According to GGA-PBE, tetragonal Fe₃Co₂Ni (P4/mmm, #123) has a magnetic moment of 12.29 μB/formula unit.

According to HSE, trigonal Ca₂Ga₂Se₂S₃ (P3̄m1, #164) has a magnetic moment of 0.00 μB/formula unit.

At the r²SCAN level, trigonal K₂MoS₃ (P321, #150) shows a magnetic moment of 0.00 μB/formula unit.

According to r²SCAN, HgSnF6 (R-3) has a magnetic moment of 0.00 μB/formula unit.

At the r2SCAN+U level, trigonal W(AsO₃)(AsO₄) (P3, #143) shows a magnetic moment of 0.00 μB/formula unit.

According to r2SCAN+rVV10, cubic MoCr₂ (Fd3̄m, #227) has a magnetic moment of 0.00 μB/formula unit.

According to HSE, Pd5Ni7 (Cmmm) (remark: doubtful: the cell isn't fully relaxed; another spin order may be lower) has a magnetic moment of 8.55 μB/formula unit.

According to r²SCAN, Ca2CuFeO3S (P4/nmm) has a magnetic moment of 0.00 μB/formula unit.

At the r2SCAN+U level, triclinic CaCrO₃ (P1̄, #2) shows a magnetic moment of 0.00 μB/formula unit.

According to r2SCAN+U, monoclinic SrGdMnCrO₆ (P2₁, #4) (remark: the magnetic order is undecided) has a magnetic moment of 7.0 μB/formula unit.

At the r²SCAN level, monoclinic LiBe₅H₁₁ (P2₁/c, #14) shows a magnetic moment of 0.00 μB/formula unit.

At the GGA-PBEsol level, FeGe2 (P4/mmm) shows a magnetic moment of 0.00 μB/formula unit.

According to r2SCAN+rVV10, orthorhombic BiAsTe₃ (Fdd2, #43) has a magnetic moment of 0.00 μB/formula unit.

At the r²SCAN level, Na2MgSiS4 (C2) shows a magnetic moment of 0.00 μB/formula unit.

At the r²SCAN level, orthorhombic Na₄Ag₃Al₁₀Si₄ (Cmmm, #65) shows a magnetic moment of 0.00 μB/formula unit.

According to BEEF-vdW, trigonal Co₃Ni₂ (P3̄m1, #164) (remark: another spin order may be lower) has a magnetic moment of 6.13 μB/formula unit.

According to PBEsol+U, Mn2SeTe (Cm) has a magnetic moment of 0.00 μB/formula unit.

At the r2SCAN+U+rVV10 level, triclinic TlBaFe₂Br₈ (P1, #1) shows a magnetic moment of 0.00 μB/formula unit.

At the HSE level, tetragonal DyPaO₄ (P4/mmm, #123) (remark: 4f moments left out) shows a magnetic moment of 0.00 μB/formula unit.

At the r²SCAN level, rhombohedral Ta₂CrCo₃ (R3̄m, #166) shows a magnetic moment of 5.39 μB/formula unit.

At the r²SCAN level, tetragonal Cs₂Au₂Hg (I4/mmm, #139) shows a magnetic moment of 0.00 μB/formula unit.

According to HSE, rhombohedral In₆WO₁₂ (R3̄, #148) has a magnetic moment of 0.00 μB/formula unit.

According to GGA-PBEsol, tetragonal MnFePd₆ (P4/mmm, #123) has a magnetic moment of 8.70 μB/formula unit.

According to LDA, tetragonal CoPt₂Pd (P4/mmm, #123) has a magnetic moment of 2.79 μB/formula unit.

According to GGA-PBEsol, tetragonal RbMnSb (P4/nmm, #129) (remark: not the ground state) has a magnetic moment of 4.15 μB/formula unit.

At the r2SCANh level, triclinic Sb₃₂O₄₇Te (P1, #1) shows a magnetic moment of 0.00 μB/formula unit.

At the r2SCAN+U level, CaMnSi2O6 (C2/c) shows a magnetic moment of 0.00 μB/formula unit.

At the PBE0 level, TaBO4 (I41/amd) shows a magnetic moment of 0.00 μB/formula unit.

According to rVV10, monoclinic NbCrS₅ (P2₁/m, #11) has a magnetic moment of 2.54 μB/formula unit.

At the r2SCAN+rVV10 level, tetragonal AuZn₄ (I4/m, #87) shows a magnetic moment of 0.00 μB/formula unit.

At the r²SCAN level, orthorhombic V₂Cr₂GaSe₈ (Imm2, #44) shows a magnetic moment of 8.99 μB/formula unit.

At the GGA-PBEsol level, tetragonal Fe₂Ir₂Mn₂AlGa (P4̄m2, #115) (remark: another spin order may be lower) shows a magnetic moment of 11.75 μB/formula unit.